Calculated properties

When Pm-3m PaIr3(100) on C2/m Al2O3(100) is calculated with r²SCAN+rVV10 with HSE06 band edges (remark: this method failed a lab check: a barrier's change between two metals on one substrate), the Schottky barrier to the conduction band is 2.49 eV and the Schottky barrier to the valence band is 4.14 eV.
When Al on Ge's site in BaGeTeO6 (P312) is calculated with r²SCAN with HSE06 band edges (remark: further charges may be stable), the number of unpaired electrons in the 0 charge state is 1 and the number of unpaired electrons in the -1 charge state is 0.00.